DFT results

tetragonal sodium mercury fluoride Na5HgF8 (I-4) by r²SCAN -> net magnetization 0.00 μB/atom
tetragonal intermetallic Cr3MnPt12 (P4/mmm) by r²SCAN -> net magnetization 0.00 μB/atom
tetragonal neptunium manganese silicide NpMn2Si2 (I4/mmm) by r²SCAN -> net magnetization 0.00 μB/atom
rhombohedral intermetallic La3Y (R-3m) by r²SCAN -> net magnetization 0.00 μB/atom
monoclinic nickel telluride Ni5Te (C2/m) by r²SCAN -> net magnetization 0.00 μB/atom
CuMnBiSe3 (P21/m), (010) surface, 3.9 Å film by r²SCAN (remark: not the ground state) -> net magnetization 0.83 μB/atom
tetragonal lithium niobium nickel antimonide Li2NbNi5Sb2 (I4/mmm) by r²SCAN -> net magnetization 0.00 μB/atom
trigonal Mn2PbSeTe2 (P3m1) by LDA (remark: not the ground state) -> net magnetization 1.65 μB/atom
Bi4Ti3O12 (I-43d) by r²SCANh -> net magnetization 0.00 μB/atom
orthorhombic copper nickel platinum oxide CuNiPtO4 (Imma) by r²SCAN+U -> net magnetization 0.14 μB/atom
monoclinic La8Sb3As3 (C2) by r²SCAN+rVV10 -> net magnetization 0.09 μB/atom
L12 Ni3Pt (Pm-3m), under biaxial strain of +1% in the (111) plane by PBEsol+SOC -> net magnetization 0.56 μB/atom; vs experimental value: unstrained Ni3Pt (Cu3Au type (L1_2), ordered, Pm-3m): saturation moment per atom = 0.38 μB (annealed, ordered; extrapolated to 0 K)
KMgBi (Pnma) by r²SCAN -> net magnetization 0.00 μB/atom
HfTi5C6 (C2/m) by r²SCAN -> net magnetization 0.00 μB/atom
Fe2Ru3RhSn2 (Amm2) by r²SCAN -> net magnetization 1.28 μB/atom
orthorhombic lithium aluminum disulfide (Pna21) by r²SCAN -> net magnetization 0.00 μB/atom